CuCo₂(AsO₄)₂ (space group P1̄, no. 2) | r2SCAN+U | theoretical bandgap energy: 1.46 eV
LaPd4Sb (space group Cmmm), (010) surface, ending in half a plane of LaSb over Pd | r2SCAN | work function Φ: 3.65 eV
K4Zn2SnSi (space group Amm2) | r2SCAN | electron effective mass along the a axis: 0.49 mₑ | me*[010]: 0.79 mₑ | electron effective mass along c: 2.0 mₑ
amorphous As35Ge23Se42 | r2SCAN+rVV10 (remark: a learned potential made the glass; this method failed its lab check; its conductivities tend to be low) | 600 K thermal conductivity by the Allen-Feldman (AF) method: 0.159 W/mK
Li₂CrV₃O₈ (space group C2/c, no. 15) | r2SCAN+U | zz component of the Li electric-field-gradient tensor in its principal axis system: 0.046 ×10²¹ V/m² | Li-site field-gradient asymmetry parameter: 0.71 | modulus of the lithium nuclear quadrupole coupling e²Qq/h: 0.044 MHz | highest zero-field quadrupole resonance frequency of the Li nuclei: 0.024 MHz | zz component of the Cr electric-field-gradient tensor in its principal axis system: 1.27 ×10²¹ V/m² | Cr-site field-gradient asymmetry parameter: 0.94
Rb₂TcClF₅ (space group I4mm, no. 107) | r2SCAN | modulus of the technetium nuclear quadrupole coupling e²Qq/h: 7.29 MHz | highest zero-field quadrupole resonance frequency of the Tc nuclei: 1.22 MHz | zz component of the Cl electric-field-gradient tensor in its principal axis system: 12.3 ×10²¹ V/m² | Cl-site field-gradient asymmetry parameter: 0.00 | modulus of the chlorine nuclear quadrupole coupling e²Qq/h: 24.3 MHz | highest zero-field quadrupole resonance frequency of the Cl nuclei: 12.2 MHz
CaMg₂CrN₄ (space group Pmn2₁, no. 31) | r2SCAN | rate of change of the band gap with pressure: 14.2 meV/GPa | theoretical bandgap volume deformation potential αV: -1.67 eV | theoretical dE_g^dir/d ln V: -2.31 eV | bulk modulus under hydrostatic loading: 118 GPa
Sb/GaP (001) metal-semiconductor junction | r2SCAN with HSE06 band edges (remark: this method failed a lab check: a barrier's change between two contacts on one III–V crystal; this method failed a lab check: a barrier's change between two nitrides or other such compounds on Si or Ge) | ΦBn: 1.35 eV | ΦBp: 0.89 eV
Ru2AgP3 (space group Pm) | r2SCAN+rVV10 | density ρ: 7.60 g/cm^3 | energy above the lowest-energy combination of other phases: 84 meV per atom | crystal binding energy relative to isolated atoms: 5.01 eV per atom | DOS at the Fermi level: 0.23 per eV per atom
1T-niobium diselenide, external pressure of 4 GPa | r2SCAN+D3(BJ) | lowest ω_opt(Γ) (< 0 if imaginary): 160.3 cm^-1
Sm₂Co(SO₄)₂(TeO₃)₂ (space group P1̄, no. 2) | r2SCAN+U | √⟨u²⟩ per Cartesian component for Sm at 298 K: 0.086 angstrom | √⟨u²⟩ per Cartesian component for Co at 298 K: 0.088 angstrom | √⟨u²⟩ per Cartesian component for Te at 298 K: 0.089 angstrom | √⟨u²⟩ per Cartesian component for S at 298 K: 0.090 angstrom | √⟨u²⟩ per Cartesian component for O at 298 K: 0.116 angstrom
Li3MnSc2S6 (space group C2/m) | r2SCAN | cell volume per atom: 17.4 Å³/atom
Ti₄NiCu (space group P4/mmm, no. 123) | r2SCAN | elastic stiffness C11: 231 GPa | elastic stiffness C12: 81.1 GPa | elastic stiffness C13: 120 GPa | elastic stiffness C33: 167 GPa | elastic stiffness C44: 83.5 GPa | elastic stiffness C66: 52.4 GPa
BaBe(PO4)F (space group Cc), at 300 K | r2SCAN | median mean free path of heat carriers: 8.6 nm | v_median of heat-carrying phonons: 2.2 km s⁻¹ | median lifetime of heat-carrying phonons: 4.4 ps
Fe₂VO₄F (space group I4₁/amd, no. 141) | r2SCAN+U | max. AM spin splitting: 0.39 eV | average altermagnetic spin splitting: 0.108 eV | energy gain of the most stable altermagnetic configuration over the lowest non-altermagnetic one: 7.7 meV per magnetic atom
TlZnF3 (space group Pm-3m) | HSE06 | theoretical minimum direct band gap: 5.24 eV | theoretical band-gap energy (incl. SOC): 4.93 eV | density ρ: 7.54 g/cm^3 | energy above the lowest-energy combination of other phases: 2 meV per atom
MgAgGa2 (space group I4/mmm) | r2SCAN | width of the hyperbolic region: 0.00 eV | mean interband ε″ (800–2500 nm): 70
monolayer MoSe₂ stacked on monolayer W₀.₇₅Mo₀.₂₅S₂ | r2SCAN+rVV10 with HSE06 band edges | electron barrier from W0.75Mo0.25S2 into MoSe2: 0.0855 eV
iridium diphosphide (space group P2₁/c, no. 14), substitutional As on the P site, 4e (0.34, 0.62, 0.13), under optimal growth conditions for forming this defect | r2SCAN with HSE06 band edges | defect formation energy ΔHD,q (q = 0, EF = EV): 0.14 eV | defect formation energy ΔHD,q (q = -2, EF = EV): 3.44 eV
Y2Rh2In (space group Immm), (001) surface, ending in Y over Rh2In | r2SCAN | work function Φ: 2.70 eV
Ti7Cr6 (space group C2/m) | r2SCAN | ρ × λ (worst axis): 63.5 ×10⁻¹⁶ Ω m²
ordered AlSb₀.₅As₀.₅ (space group P4̄m2, no. 115), 600 K | r2SCAN+rVV10 | median mean free path of heat carriers: 130 nm | v_median of heat-carrying phonons: 2.6 km s⁻¹ | median lifetime of heat-carrying phonons: 49 ps
CdIn₂SiAs₄ (space group I4̄2m, no. 121) | r2SCAN+rVV10 shifted to the HSE06 gap | theoretical energy difference ΔE (absorption onset minus band gap): 0.11 eV | direct absorption onset at α = 10 μm⁻¹: 2.24 eV | absorption coefficient at 589 nm from direct transitions: 7.5 per μm | ideal solar cell efficiency η (thickness L = 0.5 μm, direct absorption): 27.8 %
Ca₂EuTaO₆ (space group Pc, no. 7) | r2SCAN | net spin moment: 0.60 μB per atom